Calculated properties

Sc2Se3 (space group Fddd), electrons; r²SCAN+SOC (remark: The undoped crystal's own electrons and holes change the coefficient by 10 μV/K or more up to 10¹⁸ per cm³ at 900 K, and the second set's often at heavier doping and lower temperature too. Those values hang on the gap, and on giving electrons and holes the same relaxation time. r2SCAN usually makes a gap too narrow. HSE06 gives these bands a gap of 1.30 eV); absolute Seebeck coefficient S(T = 900 K) at doping level N = 1e+18 cm⁻³ -405 μV/K; absolute Seebeck coefficient S(T = 900 K) at doping level N = 1e+19 cm⁻³ -459 μV/K; absolute Seebeck coefficient S(T = 900 K) at doping level N = 1e+20 cm⁻³ -269 μV/K; absolute Seebeck coefficient S(T = 900 K) at doping level N = 1e+21 cm⁻³ -98 μV/K
orthorhombic BiLaO3 (space group Pnma, no. 62), electron transport; HSE06+SOC; absolute Seebeck coefficient S(T = 900 K) at doping level N = 1e+18 cm⁻³ -790 μV/K; absolute Seebeck coefficient S(T = 900 K) at doping level N = 1e+19 cm⁻³ -592 μV/K; absolute Seebeck coefficient S(T = 900 K) at doping level N = 1e+20 cm⁻³ -393 μV/K; absolute Seebeck coefficient S(T = 900 K) at doping level N = 1e+21 cm⁻³ -192 μV/K